Calculated properties

crystal & symmetry & method & remark & result \\
\hline
Sm₄AlS₂ & Cmcm & r2SCAN+rVV10 & - & unit-cell volume (28 atoms) 730.5 Å³ \\
SnCdTe2 & P63mc & rev-vdW-DF2 & - & cell volume V (8 atoms) 292.5 Å³ \\
Mn₆CoHgO₁₂ & R-3 & PBE+U & - & conventional cell volume (hexagonal axes) 627.6 Å³; number of atoms in the cell 60 \\
Ge3MoSe6 & P-1 & r2SCAN+rVV10 & - & cell volume V 1015 Å³; number of atoms in the cell 40 \\
MnFe₂Co & P-6m2 & PBE & doubtful & conventional cell volume (Z = 1) 42.73 Å³ \\
HfNbO4 & P-4m2 & PBEsol & - & unit cell volume 63.22 Å³; number of formula units Z 1 \\
rock-salt ScS & Fm-3m & PBEsol & - & unit cell volume 136.3 Å³; number of atoms in the cell 8; volume per atom 17.04 Å³ \\
CoRuGa₂ & P4/mmm & r2SCAN & - & cell volume V (4 atoms) 50.68 Å³ \\
AgAlSiTe₄ & I-4 & r2SCAN & - & cell volume 436.1 Å³; number of atoms in the cell 14 \\
MnFe₄SiB₂ & I4/mcm & r2SCAN & - & cell volume V 315.8 Å³; number of atoms in the cell 32 \\
ordered HgS₀.₅Te₀.₅ & P-4m2 & MACE-MPA-0 (machine-learned potential) & - & unit cell volume (4 atoms) 128.0 Å³; volume per atom 32.01 Å³ \\
AuMg₃Zn₂ & Amm2 & LDA & - & cell volume V (Z = 2) 194.9 Å³ \\